Calculated properties

Task: estimate the revTPSS result for L21 Ru₂VSi.
Answer: volume of the unit cell 203.2 Å³ and number of atoms in the cell 16

Task: estimate the MACE-MPA-0+D3(BJ) (machine-learned potential) result for MgSn5O6 in P4mm.
Answer: volume of the conventional unit cell (12 atoms) 214.4 Å³

Task: estimate the HSE06 result for CsLi₂F₃ in No. 139.
Answer: unit-cell volume 164.0 Å³ and number of formula units Z 2

Q: What does HISS give for InGa₃AsSb₃ in No. 156?
A: The volume of the conventional unit cell (8 atoms) is 226.5 Å³.

Task: estimate the HSE06+D3 result for C18H12 in C2/c.
Answer: cell volume V 1139 Å³ and number of formula units Z 4

Task: estimate the r2SCAN result for B2 OsSi.
Answer: unit cell volume (2 atoms) 25.30 Å³ and volume per atom 12.65 Å³

Task: estimate the r2SCAN result for alpha-ThSi2-type LaSi₂.
Answer: volume of the conventional unit cell 262.1 Å³ and number of atoms in the cell 12

Q: What does r2SCAN+rVV10 give for tetragonal double perovskite Sr₂CaWO₆?
A: The cell volume (20 atoms) is 273.6 Å³.

Q: What does PBEsol give for Zr₃Ag₃Hg₂ in No. 25?
A: The unit-cell volume is 155.7 Å³ and the number of atoms in the cell is 8.

Task: estimate the PET-OMat-S (machine-learned potential) result for CdCoO₂ in No. 115 (remark: not the ground state).
Answer: volume of the unit cell (4 atoms) 57.83 Å³

Q: What does PET-OMat-S (machine-learned potential) give for BaAgGa₃ in No. 107?
A: The unit cell volume (10 atoms) is 238.9 Å³.

Q: What does PBEsol give for CsRbVF₂Br₄ in No. 119?
A: The cell volume (Z = 2) is 549.5 Å³.

Task: estimate the EAM (force field) result for Zr₄Co in No. 72.
Answer: unit cell volume (20 atoms) 406.8 Å³

Q: What does HSE06 give for Ti₃Pt₂PdIn₂Al in No. 38?
A: The cell volume is 300.8 Å³ and the number of formula units Z is 2.

Task: estimate the PW91 result for Ni3Cu3Sn2 in R-3m.
Answer: cell volume (hexagonal axes, Z = 3) 332.3 Å³ and volume per atom 13.84 Å³

Q: What does r2SCAN+U give for ErCu3O2(SeO3)2Cl in Pmmn?
A: The cell volume V is 411.3 Å³ and the number of formula units Z is 2.

Q: What does LDA give for Mg₅ZnO₆ in No. 12?
A: The cell volume (Z = 2) is 220.5 Å³.

Q: What does HSE06 give for ScCo2Ag in P4/mmm (remark: doubtful: it relaxed to a cell whose proportions differ from the given one's by over 8%)?
A: The volume of the unit cell is 63.18 Å³ and the number of atoms in the cell is 4.

Task: estimate the r2SCAN result for Y2PdPt3Al4 in P-4m2.
Answer: volume of the conventional unit cell 182.8 Å³ and number of formula units Z 1

Task: estimate the r2SCAN result for FeRh₃ in No. 139.
Answer: unit cell volume 216.0 Å³ and number of formula units Z 4

Task: estimate the SevenNet-0 (machine-learned potential) result for LiCuF₂ in No. 123 (remark: doubtful: it relaxed to a cell whose proportions differ from the given one's by over 8%).
Answer: volume of the unit cell 41.50 Å³, number of formula units Z 1 and volume per atom 10.37 Å³

Q: What does PET-MAD-S 1.6 (machine-learned potential) give for YScW10 in C2/m?
A: The volume of the unit cell is 405.7 Å³, the number of atoms in the cell is 24 and the volume per atom is 16.90 Å³.

Q: What does HSE06 give for PuSi₂ in No. 191 (remark: not the ground state)?
A: The cell volume (Z = 1) is 56.91 Å³.

Task: estimate the r2SCAN+rVV10 result for Ag₂InGaSe₄ in No. 82.
Answer: unit cell volume (16 atoms) 416.2 Å³

Task: estimate the PBEsol result for YLiSi in No. 189.
Answer: cell volume (9 atoms) 175.4 Å³

Q: What does r2SCAN give for Ta₆MoW₄Rh in No. 44?
A: The unit cell volume is 398.5 Å³ and the number of formula units Z is 2.

Q: What does SevenNet-0 (machine-learned potential) give for Cs₄AlVP₄ in No. 23?
A: The unit cell volume (Z = 2) is 696.1 Å³.

Q: What does PBEsol give for MoB₂ in No. 194?
A: The conventional cell volume is 108.1 Å³ and the number of atoms in the cell is 12.

Q: What does r2SCAN+SOC give for Mo₃RuCN in No. 5?
A: The unit cell volume (Z = 2) is 143.8 Å³.

Task: estimate the SCAN+rVV10 result for SiSe₂ in No. 115.
Answer: conventional cell volume 74.69 Å³ and number of formula units Z 1

Q: What does r2SCAN give for ErCoIn₅ in No. 123?
A: The unit cell volume (7 atoms) is 151.9 Å³.

Task: estimate the r2SCAN result for InGa₄P₃As₂ in No. 160.
Answer: cell volume (hexagonal axes) 669.4 Å³ and number of formula units Z 3